We ran r2SCAN on tantalum silicide (Ta₇Si) (C2/m, No. 12) and found that its cell volume per atom is 17 Å3/atom.

When Ti2WCu (P4/mmm) is calculated with PBEsol, the bulk modulus B is 164 GPa.

When iron cobalt aluminum silicide (Fe₂Co₄AlSi) (R-3m, No. 166) is calculated with r2SCAN, the cell volume per atom is 11 Å3/atom.

We ran r2SCAN on the Ca-La-Ga compound CaLaGa (Cmcm, No. 63) and found that its intensity reflection coefficient at 450 nm is 54 %, its intensity reflection coefficient at 550 nm is 50 %, its intensity reflection coefficient at 633 nm is 52 % and its intensity reflection coefficient at 650 nm is 52 %.

When Na3PS4 (cubic, I-43m) is measured, the density is 2.2 g/cm³ (approximate value). We ran r2SCAN on t-sodium thiophosphate and found that its density is 2.22 g/cm3.

When barium nickel cobalt fluoride (BaNiCo₂F₈) (P-1, No. 2) is calculated with r²SCAN+U, the Pugh's ratio B/G is 2.23, the longitudinal wave velocity is 4.41 km/s, the shear-wave speed c_s is 2.34 km/s, the average sound speed v_avg is 2.61 km/s, the T_Debye is 322 K and the amorphous limit of the lattice thermal conductivity is 0.87 W m-1 K-1.

When Ag4Au7Ge (P-1) is calculated with r2SCAN, the cell volume per atom is 18 Å3/atom.

When Tl2Ba2S3 (C2/m) is calculated with r²SCAN with spin–orbit coupling, the SOC-induced valence-band spin splitting is 0.00 meV, the α (VB spin splitting) is 0.00 eV Å, the spin splitting of the conduction band is 0.00 meV and the conduction-band spin-splitting coefficient α is 0.00 eV Å.

We ran r2SCAN on the Sc-Fe-Zn compound Sc₆Fe₂Zn (Immm, No. 71) and found that its product of resistivity and electron mean free path along the least favourable axis is 43.3 ×10⁻¹⁶ Ω m² and its transport spin polarization is 18 %.

We ran r2SCAN on amorphous Ni67W17Zr16 (remark: a learned potential made the glass; some cells are partly ordered) and found that its density is 10.7 g/cm3.

We ran r²SCAN+rVV10 with HSE06 band edges on substitutional vanadium on the Y site in yttrium bismuth selenide (YBiSe₃) (P2₁/m, No. 11) (at the defect's most favorable μ limit) and found that its defect formation energy at the valence band maximum (q = +2) is 0.49 eV, its defect formation energy at the valence band maximum (q = +1) is 0.48 eV, its defect formation energy at the valence band maximum (q = 0) is 0.75 eV and its defect formation energy at the valence band maximum (q = -1) is 1.69 eV.

We ran r2SCAN on the Ca-Pd-In compound CaPd₅In₇ (Imm2, No. 44) and found that its Ca 3d PDOS at E_F (states/eV/Ca atom) is 0.36, its Pd 4d PDOS at E_F (states/eV/Pd atom) is 0.27, its In 5s PDOS at E_F (states/eV/In atom) is 0.070 and its In 5p PDOS at E_F (states/eV/In atom) is 0.39.